First-principles data

- CdSn2Se2Te (space group Fmmm): PET-OMat-S (machine-learned potential) unit cell volume 678.4 Å³, number of formula units Z 4, volume per atom 28.26 Å³
- S (elemental sulfur) (space group P3_221): PET-OMAD-S+D3(BJ) (machine-learned potential) (remark: doubtful: it relaxed to a cell whose proportions differ from the given one's by over 8%) unit cell volume 60.90 Å³, number of atoms in the cell 3
- LaFe3Sn2 (space group P6/mmm): PET-OMat-S (machine-learned potential) unit cell volume 115.3 Å³, number of formula units Z 1
- TiNbMo6 (space group P4/mmm): rev-vdW-DF2 unit cell volume 126.2 Å³, number of formula units Z 1
- CsDyZnSe3 (space group Cmcm): r2SCAN unit cell volume 730.1 Å³, number of formula units Z 4, volume per atom 30.42 Å³
- CuFeBr2I2 (space group C2): HSE06 unit cell volume 440.9 Å³, number of atoms in the cell 12
- HgCd5Te2Se4 (space group C2): r2SCAN+rVV10 unit cell volume 730.3 Å³, number of formula units Z 2
- BaCaNF (space group Pmmn): HSE06 unit cell volume (Z = 2) 170.3 Å³
- Cu7ZnO6 (space group C2/m): r2SCAN+U unit cell volume 338.2 Å³, number of formula units Z 2
- SnSi2O6 (space group C222): rigid-ion Morse (force field) unit cell volume 302.6 Å³, number of formula units Z 2
- Ca2Au3Sb (space group Fmmm): r2SCAN unit cell volume 1160 Å³, number of formula units Z 8
- WCo3 (space group R-3m): EAM (force field) unit cell volume (hexagonal axes, Z = 9) 438.2 Å³
- CdHgTe2 (space group P3m1): SevenNet-0 (machine-learned potential) unit cell volume 146.9 Å³, number of formula units Z 1, volume per atom 36.71 Å³
- VMoSe4 (space group Cm): rVV10 unit cell volume 249.6 Å³, number of atoms in the cell 12
- Ta4Pd3Au (space group Pm): MACE-MPA-0 (machine-learned potential) unit cell volume 135.4 Å³, number of formula units Z 1
- Sr6AgN (space group C2/m): LDA unit cell volume 558.1 Å³, number of atoms in the cell 16
- HfTaSi (space group P-62m): r2SCAN unit cell volume 157.3 Å³, number of formula units Z 3
- Ti2Mo2C3 (space group R3m): PBE unit cell volume (hexagonal axes, Z = 3) 241.5 Å³
- CsInSe2 (space group C2/c): PBE unit cell volume 654.1 Å³, number of formula units Z 4
- Sn2Si3C2Ge3 (space group R3m): SevenNet-l3i5 (machine-learned potential) (remark: doubtful: it relaxed to a cell whose proportions differ from the given one's by over 8%) unit cell volume (hexagonal axes) 575.5 Å³, number of formula units Z 3
- C8H18N4O6 (space group P21/c): rVV10 unit cell volume (72 atoms) 586.9 Å³
- zinc blende SiGe (space group F-43m): PBE unit cell volume 175.5 Å³, number of formula units Z 4
- Pb3ZnS2Se2 (space group P3m1): r2SCAN unit cell volume (Z = 1) 254.5 Å³, volume per atom 31.81 Å³
- Cd4S2SeTe (space group I-42m): r2SCAN+rVV10 unit cell volume 448.9 Å³, number of atoms in the cell 16